When CdZnMg<sub>4</sub>O<sub>6</sub> [Pm] is calculated with r2SCAN, the unit cell volume (12 atoms) is 120.5 Å³.
We ran r2SCAN on In<sub>2</sub>CuNi<sub>3</sub>Hf<sub>2</sub> [P3m1] and found that its volume of the unit cell is 126.8 Å³ and its number of atoms in the cell is 8.
We ran r2SCAN on MnIrSi [Pnma] and found that its volume of the unit cell is 170.8 Å³ and its number of atoms in the cell is 12.
When Bi<sub>2</sub>Ba<sub>2</sub>S<sub>5</sub> [C2/m] is calculated with MACE-MPA-0 (machine-learned potential), the cell volume V is 554.9 Å³ and the number of formula units Z is 2.